We ran r2SCAN+rVV10 on monoclinic Na2NpSnSe4 (P2/m) and found that its atomisation energy per atom is 3.95 eV/atom, its ρ is 5.70 g/cm3 and its formation enthalpy with spin-orbit coupling is -1.261 eV/atom. We ran DFT-r2SCAN on monoclinic dibarium diphosphate (Ba2P2O7) (C2/m) (on the lattice of Sr2P2O7) and found that its mean nearest-neighbor separation is 1.720 angstrom and its average Ba-site bond length (6 nearest neighbors) is 2.630 angstrom. When rhombohedral Cs2MgMnF6 (R3m) is calculated with r2SCAN+U, the calculated minimum direct band gap is 5.09 eV. We ran DFT-r2SCAN on orthorhombic Y2PdAuAl4 (Amm2) and found that its elastic stiffness C11 is 156 GPa, its elastic stiffness C12 is 93.0 GPa, its elastic stiffness C13 is 40.9 GPa, its elastic stiffness C22 is 192 GPa, its elastic stiffness C23 is 66.4 GPa and its elastic stiffness C33 is 182 GPa.